{"compound": "Ti3TaCo4", "space_group": "P4/mmm", "method": "DFT (PBEsol)", "unit cell volume [Å³]": 102.4, "number of atoms in the cell": 8, "volume per atom [Å³]": 12.80}
{"compound": "Mn3Al2B2", "space_group": "Cmmm", "method": "PET-OMat-S (machine-learned potential)", "unit-cell volume (Z = 2) [Å³]": 142.5}
{"compound": "Cu3VSe4", "space_group": "P-43m", "method": "r2SCAN meta-GGA", "unit cell volume [Å³]": 173.8, "number of atoms in the cell": 8}
{"compound": "D022 VAl3", "space_group": "I4/mmm", "method": "DFT-LDA", "volume of the conventional unit cell (Z = 2) [Å³]": 111.0, "volume per atom [Å³]": 13.87}
{"compound": "SiTe2", "space_group": "I41/acd", "method": "r2SCAN+rVV10", "cell volume V (96 atoms) [Å³]": 3267}
{"compound": "BaZnGa", "space_group": "P-6m2", "method": "r2SCAN+rVV10", "volume of the conventional unit cell (Z = 1) [Å³]": 84.33, "volume per atom [Å³]": 28.11}
{"compound": "BiTe4I", "space_group": "P3m1", "method": "r2SCAN meta-GGA", "volume of the conventional unit cell (Z = 1) [Å³]": 228.5}
{"compound": "Sn2IrO6", "space_group": "P42/mnm", "method": "HSE06 hybrid DFT", "unit cell volume [Å³]": 208.3, "number of formula units Z": 2}
{"compound": "Zr3WO8", "space_group": "P1", "method": "DFT (PBEsol)", "volume of the unit cell (12 atoms) [Å³]": 135.6, "volume per atom [Å³]": 11.30}
{"compound": "CaRuRhZn3", "space_group": "P6/mmm", "method": "r2SCAN meta-GGA", "unit-cell volume (12 atoms) [Å³]": 200.4, "volume per atom [Å³]": 16.70}
{"compound": "Ba4CaZr5O15", "space_group": "P4/mmm", "method": "r2SCAN meta-GGA", "unit cell volume [Å³]": 366.8, "number of formula units Z": 1}
{"compound": "Zr4ZnGa", "space_group": "I422", "method": "PET-OMAD-S (machine-learned potential)", "cell volume V [Å³]": 233.6, "number of atoms in the cell": 12, "volume per atom [Å³]": 19.46}